Computed values

[r2SCAN+rVV10 with HSE06 band edges] 1L PdS2 in contact with Os(0001) (remark: the sheet didn't stay whole; this method failed a lab check: a barrier's change between two contacts, against spectra): φBn = 0.522 eV, φBp = 1.71 eV
[r2SCAN+rVV10 with HSE06 band edges] P-62m Pd2Si(0001) deposited on Fm-3m Cs2TeBr6(111) (remark: this method failed a lab check: a barrier's change between two metals on one substrate): φBn = 0.20 eV, φBp = 2.24 eV